Q: What does r²SCAN give for nickel containing dissolved sodium at 600 kelvin?
A: The free energy of grain boundary segregation is -0.896 eV, the most negative segregation energy is -1.01 eV and the volume change per dissolved impurity atom is 5.85 Å3.

Q: What does r²SCAN give for tantalum containing dissolved calcium at 900 kelvin?
A: The free energy of grain boundary segregation is -1.148 eV, the most negative segregation energy is -1.611 eV and the volume change per dissolved impurity atom is 8.621 Å3.

Q: What does r²SCAN give for copper containing dissolved nitrogen at 550 kelvin?
A: The free energy of grain boundary segregation is -0.611 eV, the most negative segregation energy is -0.872 eV and the volume change per dissolved impurity atom is 9.88 Å3.